r2SCAN gives MgSiAs$_{2}$ (Pna2$_{1}$) a volume of the conventional unit cell (Z = 4) of 376.0 Å³.
PBEsol predicts that ordered Sr$_{0.25}$Ca$_{0.75}$AuSb (Fmm2) has a volume of the conventional unit cell (48 atoms) of 1249 Å³ and a volume per atom of 26.02 Å³.
SevenNet-0+D3(BJ) (machine-learned potential) predicts that InAlO3 (R3m) has a volume of the conventional unit cell (hexagonal axes) of 166.0 Å³, a number of formula units Z of 3 and a volume per atom of 11.07 Å³.
r2SCAN+U predicts that Ta$_{2}$V$_{4}$O$_{9}$ (R-3c) has a volume of the conventional unit cell (hexagonal axes) of 972.0 Å³ and a number of atoms in the cell of 90.
PBEsol predicts that IrGe (P6$_{3}$/mmc) has a volume of the conventional unit cell (4 atoms) of 64.05 Å³.
BEEF-vdW gives MnFeIr2Co2Pb2 (P-4m2) a volume of the conventional unit cell of 127.8 Å³ and a number of atoms in the cell of 8.
r2SCAN predicts that Be$_{2}$Cd$_{3}$Se$_{5}$ (R3m) has a volume of the conventional unit cell (hexagonal axes) of 719.4 Å³, a number of formula units Z of 3 and a volume per atom of 23.98 Å³.
r2SCAN gives NaAg$_{2}$Cl$_{3}$ (I4/mmm) a volume of the conventional unit cell (12 atoms) of 258.2 Å³ and a volume per atom of 21.52 Å³.
r2SCAN predicts that LiMn4Pt3 (Pmmm) has a volume of the conventional unit cell of 115.4 Å³ and a number of formula units Z of 1.
SCAN predicts that Ni$_{3}$Ga$_{2}$Zn (P-3m1) has a volume of the conventional unit cell of 69.79 Å³ and a number of atoms in the cell of 6.
PBEsol+U gives LiAlS$_{2}$ (R-3m) a volume of the conventional unit cell (hexagonal axes, Z = 3) of 230.8 Å³.
MS-PBEl gives HfZr2Cu (P4/mmm) a volume of the conventional unit cell of 79.40 Å³ and a number of atoms in the cell of 4.
MEAM (force field) predicts that Ag (Fm-3m) has a volume of the conventional unit cell of 67.56 Å³, a number of atoms in the cell of 4 and a volume per atom of 16.89 Å³.
PET-OMat-S (machine-learned potential) gives chalcopyrite MgSiP$_{2}$ (I-42d) a volume of the conventional unit cell (Z = 4) of 338.8 Å³.
r2SCAN predicts that AlRhIrO$_{6}$ (P-31c) has a volume of the conventional unit cell of 176.9 Å³, a number of formula units Z of 2 and a volume per atom of 9.830 Å³.
r2SCAN predicts that Y2H4Se (R-3m) has a volume of the conventional unit cell (hexagonal axes) of 264.2 Å³ and a number of formula units Z of 3.